{"compound": "Cd3Pd3Zn2", "space_group": "Immm", "method": "hybrid DFT (HSE06)", "cell volume V [Å³]": 265.1, "number of atoms in the cell": 16, "volume per atom [Å³]": 16.57}
{"compound": "Rb3NbO8", "space_group": "I-42m", "method": "SevenNet-0 (machine-learned potential)", "unit-cell volume [Å³]": 432.9, "number of atoms in the cell": 24}
{"compound": "Ir3Ni3Ge2Si2", "space_group": "Cm", "method": "DFT (PBEsol)", "unit cell volume (20 atoms) [Å³]": 276.6}
{"compound": "Ta2Ga", "space_group": "I4/mmm", "method": "DFT (PBEsol)", "cell volume V (Z = 2) [Å³]": 100.3}
{"compound": "ZrSn2F8", "space_group": "C2/m", "method": "r²SCAN+rVV10", "unit cell volume [Å³]": 296.8, "number of atoms in the cell": 22}
{"compound": "Li2CaMgBr5Cl", "space_group": "P1", "method": "optB88-vdW", "conventional cell volume [Å³]": 255.1, "number of atoms in the cell": 10, "volume per atom [Å³]": 25.51}
{"compound": "TiGeO4", "space_group": "P2/c", "method": "DFT (r2SCAN)", "unit-cell volume [Å³]": 116.2, "number of formula units Z": 2}
{"compound": "indium(III) nitride", "space_group": "P-6m2", "method": "DFT (LDA)", "unit cell volume (Z = 1) [Å³]": 25.42}
{"compound": "Ni2RhInB", "space_group": "P4/mmm", "method": "DFT (r2SCAN)", "unit cell volume (5 atoms) [Å³]": 62.15}
{"compound": "Mn3Al6C2", "space_group": "I4/mmm", "method": "DFT (r2SCAN)", "unit-cell volume [Å³]": 275.7, "number of atoms in the cell": 22, "volume per atom [Å³]": 12.53}
{"compound": "PbCd3S4", "space_group": "I-42m", "method": "MS1", "volume of the conventional unit cell [Å³]": 449.2, "number of formula units Z": 2}
{"compound": "Hf2SSe3", "space_group": "Pm", "method": "rev-vdW-DF2", "volume of the unit cell [Å³]": 145.0, "number of atoms in the cell": 6}
{"compound": "LiCo11O12", "space_group": "C2/m", "method": "r²SCAN+U", "conventional cell volume (48 atoms) [Å³]": 456.0}
{"compound": "RbNbB6O12", "space_group": "R-3c", "method": "r²SCAN+rVV10", "unit cell volume (hexagonal axes) [Å³]": 1363, "number of atoms in the cell": 120}
{"compound": "GeSc2Se2Te2", "space_group": "Imm2", "method": "MACE-MPA-0 (machine-learned potential)", "cell volume V (14 atoms) [Å³]": 380.7, "volume per atom [Å³]": 27.19}
{"compound": "carbon oxysulfide", "space_group": "R3m", "method": "HSE06+D3", "volume of the unit cell (hexagonal axes, Z = 3) [Å³]": 205.7}
{"compound": "YSc3As4", "space_group": "Cmmm", "method": "DFT (r2SCAN)", "unit cell volume [Å³]": 345.3, "number of formula units Z": 2}
{"compound": "ScPdBC", "space_group": "P4/nmm", "method": "DFT (r2SCAN)", "volume of the conventional unit cell (Z = 2) [Å³]": 99.04}
{"compound": "Cs2SeCl2Br4", "space_group": "I4/mmm", "method": "r²SCAN0", "unit cell volume (18 atoms) [Å³]": 609.0}
{"compound": "TaVCN", "space_group": "R3m", "method": "DFT (PBEsol)", "conventional cell volume (hexagonal axes) [Å³]": 118.0, "number of formula units Z": 3, "volume per atom [Å³]": 9.831}
{"compound": "Mn4Co11Si5", "space_group": "R-3m", "method": "DFT (PBE)", "unit cell volume (hexagonal axes) [Å³]": 664.2, "number of atoms in the cell": 60}
{"compound": "Na5Li4Bi5S12", "space_group": "P3m1", "method": "r²SCAN+rVV10", "unit cell volume [Å³]": 572.0, "number of formula units Z": 1}
{"compound": "strontium pyroantimonate", "space_group": "Imma", "method": "DFT (PBEsol)", "cell volume V [Å³]": 599.6, "number of formula units Z": 4}
{"compound": "CuAl2AsSe2", "space_group": "I-4m2", "method": "hybrid DFT (HSE06)", "unit-cell volume (Z = 2) [Å³]": 267.2}